First-principles data

InSnTe (R-3m) / vdW-DF3-opt2 / net magnetization: 0.00 μB/atom
manganese monogermanide (P63/mmc), spin-unpolarized / r2SCAN / cell volume per atom: 13.2 Å³/atom